DFT results

* K2PdNiH6 in P-3m1: r2SCAN conventional cell volume 135.6 Å³, number of formula units Z 1
* K2PdF8 in C2/m: r2SCAN conventional cell volume 388.3 Å³, number of formula units Z 2
* BiRhNa in Pnma, #62: r2SCAN+rVV10 conventional cell volume 262.8 Å³, number of atoms in the cell 12
* TiZrHfSiS8 in I-4, #82: PBEsol conventional cell volume 450.2 Å³, number of atoms in the cell 24
* NbBaS3 in Pm-3m, #221: r2SCAN+SOC conventional cell volume (Z = 1) 116.0 Å³
* Sn2AuPd2 in P-3m1, #164: AM05 conventional cell volume 96.59 Å³, number of atoms in the cell 5
* V2CsF7 in P2/c, #13: r2SCAN+U conventional cell volume 308.2 Å³, number of atoms in the cell 20
* Bi4O2S2TeSe in Cm: r2SCAN+D3(BJ) conventional cell volume 503.7 Å³, number of atoms in the cell 20, volume per atom 25.18 Å³